First-principles data

As vacancy in InAsSe3 (Cmc21) (in the growth that favours it most) was studied in r2SCAN+rVV10 with HSE06 band edges (remark: further charges may be stable), where its formation energy at the VBM for charge state +1 equals 0.80 eV, its formation energy at the VBM for charge state 0 equals 1.80 eV, its formation energy at the VBM for charge state -1 equals 2.03 eV and its formation energy at the VBM for charge state -3 equals 2.66 eV.
Within r2SCAN with HSE06 band edges, fluorine on the oxygen site in CaSc₂TiO₆ (R3) (9b site (0.08, 0.71, 0.28), under growth conditions most favorable to the defect) (remark: further charges may be stable) is found to have a formation energy at the VBM for charge state +1 of -3.64 eV and a formation energy at the VBM for charge state 0 of 0.44 eV.
Within r2SCAN+rVV10 with HSE06 band edges, fluorine on the sulfur site in ordered Hf₀.₇₅Zr₀.₂₅S₂ (R-3m) (18h position, fractional coordinates 0.17, 0.83, 0.09, optimal growth conditions for forming this defect) is found to have a formation energy at the VBM for charge state +1 of -0.59 eV and a formation energy at the VBM for charge state 0 of 1.09 eV.
Within r2SCAN with HSE06 band edges, a hydrogen interstitial in CuMgVO₄ (Cmcm) (growth conditions most conducive to defect formation) is found to have a formation energy at the VBM for charge state +1 of -0.01 eV and a formation energy at the VBM for charge state -1 of 4.36 eV.
Within r2SCAN with HSE06 band edges, Ra vacancy in Ra2In2O5 (Ima2) (in the growth that favours it most) is found to have a formation energy at the VBM for charge state +1 of 4.55 eV, a formation energy at the VBM for charge state -1 of 4.91 eV and a formation energy at the VBM for charge state -2 of 5.60 eV.
Barium on the cesium site in cesium hexafluoroantimonate (R-3) (growth conditions most conducive to defect formation) was studied in r2SCAN with HSE06 band edges, where its formation energy at the VBM for charge state +1 equals -4.95 eV and its formation energy at the VBM for charge state -1 equals 8.04 eV.
Within r2SCAN with HSE06 band edges, a hydrogen interstitial in Ca₃Cu₂Zn₂As₄ (P-3m1) (growth conditions most conducive to defect formation) is found to have a formation energy at the VBM for charge state +1 of 1.95 eV, a formation energy at the VBM for charge state 0 of 1.25 eV and a formation energy at the VBM for charge state -1 of 1.26 eV.
Fe on Be's site in BeCN2 (I-42d) (in equilibrium with the phases into which the crystal would decompose) was studied in r2SCAN with HSE06 band edges, where its formation energy at the VBM for charge state +1 equals -0.70 eV, its formation energy at the VBM for charge state 0 equals 1.02 eV, its formation energy at the VBM for charge state -1 equals 5.03 eV, its formation energy at the VBM for charge state -2 equals 9.86 eV, its formation energy at the VBM for charge state -3 equals 14.79 eV and its formation energy at the VBM for charge state -4 equals 21.04 eV.